Computed values

When SrMg$_2$SbBi (space group P3m1, no. 156) is calculated with PET-OMAD-S (machine-learned potential), the volume of the conventional unit cell is 152.2 Å³, the number of formula units Z is 1 and the volume per atom is 30.44 Å³. We ran r²SCAN+rVV10 on InAsTe3 (space group R3m) and found that its cell volume V (hexagonal axes) is 445.8 Å³ and its number of formula units Z is 3. We ran GGA-PBEsol on ZnPbP2 (space group P-4m2) and found that its volume of the unit cell (4 atoms) is 93.96 Å³ and its volume per atom is 23.49 Å³. When Cu$_2$ZnO$_4$ (space group I4$_1$/amd, no. 141) is calculated with revPBE+D3(BJ), the unit-cell volume is 304.2 Å³ and the number of atoms in the cell is 28. We ran MACE-MPA-0 (machine-learned potential) on BaCu$_2$O$_3$ (space group Cmmm, no. 65) and found that its volume of the unit cell is 186.5 Å³ and its number of formula units Z is 2. When yttrium disilicide (space group Fm-3m, no. 225) is calculated with PET-MAD-S 1.6 (machine-learned potential), the unit-cell volume (12 atoms) is 289.9 Å³. When ordered WS$_{1.75}$Se$_{0.25}$ (space group P3m1, no. 156) is calculated with PBE+D3(BJ), the unit cell volume is 212.4 Å³ and the number of atoms in the cell is 12. We ran r²SCAN+SOC on Sr$_2$PdGe (space group Amm2, no. 38) and found that its unit-cell volume is 232.0 Å³ and its number of formula units Z is 2. When Ti$_2$NbV$_3$N$_6$ (space group R3, no. 146) is calculated with r²SCAN+SOC, the conventional cell volume (hexagonal axes, 36 atoms) is 338.7 Å³. We ran GGA-PBE on FeCoTi$_2$ (space group Fm-3m, no. 225) and found that its volume of the unit cell is 209.9 Å³, its number of formula units Z is 4 and its volume per atom is 13.12 Å³. We ran GGA-PBEsol on germanium (space group P6$_3$/mmc, no. 194) and found that its volume of the conventional unit cell is 73.84 Å³ and its number of atoms in the cell is 4. We ran GGA-PBEsol on AlBP2 (space group P3m1) and found that its unit-cell volume (4 atoms) is 63.13 Å³ and its volume per atom is 15.78 Å³. We ran GGA-PBEsol on WAu (space group Pm-3m, no. 221) and found that its unit cell volume (2 atoms) is 32.81 Å³. We ran PET-MAD-S 1.6+D3(BJ) (machine-learned potential) on orthorhombic lanthanum tantalate and found that its unit cell volume is 323.5 Å³ and its number of atoms in the cell is 24. When LuCo3B2 (space group P6/mmm) is calculated with rVV10, the volume of the conventional unit cell is 64.74 Å³ and the number of atoms in the cell is 6. When YGa$_2$ (space group P6/mmm, no. 191) is calculated with GGA-PBEsol, the volume of the unit cell is 60.54 Å³ and the number of formula units Z is 1. When K$_3$ScH$_2$F$_4$ (space group C2/m, no. 12) is calculated with HSE, the volume of the conventional unit cell (20 atoms) is 361.8 Å³. When AuS (space group C2/m) is calculated with r²SCAN+rVV10, the unit-cell volume (Z = 4) is 172.5 Å³. We ran HSE on YTiPt$_6$ (space group P4/mmm, no. 123) and found that its volume of the unit cell is 127.6 Å³, its number of formula units Z is 1 and its volume per atom is 15.95 Å³. We ran HSE on ZrIrPtNi (space group Pmmm, no. 47) (remark: doubtful: the cells may be in different spin or electronic states, so their differences needn't come from the stated change) and found that its conventional cell volume (Z = 1) is 60.36 Å³. We ran GGA-PBE on CdSnO3 (space group R32) and found that its volume of the unit cell (hexagonal axes) is 404.7 Å³ and its number of atoms in the cell is 30. When NaYPd10 (space group P6/mmm) is calculated with SevenNet-l3i5 (machine-learned potential), the conventional cell volume is 220.6 Å³ and the number of formula units Z is 1. We ran r²SCAN+rVV10 on Ba2InPaS6 (space group P21/c) and found that its unit cell volume is 528.0 Å³, its number of atoms in the cell is 20 and its volume per atom is 26.40 Å³. We ran SevenNet-l3i5 (machine-learned potential) on MgSn$_2$ZnO$_4$ (space group P3m1, no. 156) and found that its unit cell volume is 126.4 Å³ and its number of formula units Z is 1.